Computed values

VTe2 [P-3m1, No. 164]; PBEsol+DMFT; electronic heat capacity coefficient 21.849 mJ/(mol K²)
Ta2Nb5 [I4/mmm, No. 139], (110) face, 4.6 Å thick film; PBEsol+DMFT; electronic heat capacity coefficient 25.935 mJ/(mol K²)
Ti2CrIr2CuGa2 [P-4m2, No. 115], +0.5% axial strain in the [100] direction; PBEsol+DMFT; electronic heat capacity coefficient 43.184 mJ/(mol K²)
Ti2NbIn [Fm-3m, No. 225]; PBEsol+DMFT; electronic heat capacity coefficient 9.464 mJ/(mol K²)
Pt5NiCu4 [P4/mmm], (110) surface, 3.8 Å film; PBEsol+DMFT; electronic heat capacity coefficient 46.75 mJ/(mol K²)
WRu5Si4 [P4/mmm, No. 123]; PBEsol+DMFT; electronic heat capacity coefficient 7.11 mJ/(mol K²)
LaScPd2 [P4/mmm, No. 123]; PBEsol+DMFT; electronic heat capacity coefficient 8.800 mJ/(mol K²)
Nb2MoWS6Se2 [P1, No. 1]; PBEsol+DMFT; electronic heat capacity coefficient 6.77 mJ/(mol K²)
Sc2TiAlC [P4/mmm]; PBEsol+DMFT; electronic heat capacity coefficient 6.385 mJ/(mol K²)
VPd6Cu2 [C2/m, No. 12]; PBEsol+DMFT; electronic heat capacity coefficient 30.474 mJ/(mol K²)
VMoWReSe8 [Pmm2, No. 25]; PBEsol+DMFT; electronic heat capacity coefficient 17.15 mJ/(mol K²)
Ti3VC3N [R3m, No. 160]; PBEsol+DMFT; electronic heat capacity coefficient 7.024 mJ/(mol K²)
PdNi4, (110)-oriented film, ≈8-Å-thick layer, film plane {210} in the underlying cubic frame; PBEsol+DMFT; electronic heat capacity coefficient 121.70 mJ/(mol K²)
Co2Ag [I4/mcm, No. 140], in the Co2Cu lattice; PBEsol+DMFT; electronic heat capacity coefficient 72.93 mJ/(mol K²)
Ti4In3, (0001)-oriented film, t_film ≈ 12 Å, surface ∥ parent {0001}_hex; PBEsol+DMFT; electronic heat capacity coefficient 31.122 mJ/(mol K²)
Cr3Ru4Zn [R-3m]; PBEsol+DMFT; electronic heat capacity coefficient 58.992 mJ/(mol K²)